First-principles data

## YAlTe (space group P-3m1)
r²SCAN+rVV10 results
total magnetic moment: 0.00 μB/formula unit

## HfZr7O12S4 (space group P222_1)
DFT (r2SCAN) results
magnetic moment: 0.00 μB/formula unit

## vanadium(V) oxide (space group R3)
r²SCAN+U results
net moment: 0.00 μB/formula unit

## KNa2MnO3 (space group Pnma)
DFT (r2SCAN) results
remark: another spin order may be lower
M_tot per f.u.: 4.00 μ_B

## Co24Pt5 (space group I-43m)
DFT (r2SCAN) results
magnetic moment: 46.71 μB per formula unit

## Fe3Ni2Cu3 (space group P4/mmm)
DFT (r2SCAN) results
remark: the magnetic order is undecided
total spin moment per formula unit: 10.06 μB

## V2Re2STe7 (space group P3m1)
hybrid DFT (HSE06) results
remark: another spin order may be lower
total magnetic moment per formula unit: 4.1 μB

## SrMn2Al9 (space group P6/mmm)
PBEsol+SOC results
total spin moment: 2.95 μB per formula unit